{"formula": "Pt2YCa", "sg": "Cmcm", "xc": "revTPSS", "conventional cell volume [Å³]": 357.6, "number of atoms in the cell": 16}
{"formula": "ZrGa2O5", "sg": "P21/c", "xc": "DFT-r2SCAN", "conventional cell volume (Z = 8) [Å³]": 669.4}
{"formula": "silver", "xc": "DFT-PBE", "conventional cell volume (4 atoms) [Å³]": 71.39, "volume per atom [Å³]": 17.85}
{"formula": "Ga3LaO6", "sg": "Pbcn", "xc": "DFT-r2SCAN", "conventional cell volume (Z = 4) [Å³]": 484.8}
{"formula": "MnRbSe2", "sg": "I-4m2", "xc": "PET-OMat-S (machine-learned potential)", "conventional cell volume (Z = 2) [Å³]": 230.9}
{"formula": "W2CuAl5", "sg": "P-4m2", "xc": "DFT-PBEsol", "conventional cell volume (8 atoms) [Å³]": 114.6}
{"formula": "MgZn5S4Te2", "sg": "R3", "xc": "DFT-PBEsol", "conventional cell volume (hexagonal axes) [Å³]": 812.4, "number of atoms in the cell": 36}
{"formula": "W2Sc2C3", "sg": "C2/m", "xc": "DFT-r2SCAN", "conventional cell volume [Å³]": 182.4, "number of atoms in the cell": 14}
{"formula": "wurtzite silver iodide", "xc": "r²SCAN+rVV10", "conventional cell volume [Å³]": 139.1, "number of formula units Z": 2}
{"formula": "Mo6C5", "sg": "C2/m", "xc": "DFT-r2SCAN", "conventional cell volume (22 atoms) [Å³]": 250.2}
{"formula": "Ti3ZrO8", "sg": "Cmmm", "xc": "PBE+U", "conventional cell volume (24 atoms) [Å³]": 275.1}
{"formula": "thallium(I) oxide", "sg": "R-3m", "xc": "r²SCAN+rVV10", "conventional cell volume (hexagonal axes) [Å³]": 406.8, "number of atoms in the cell": 18}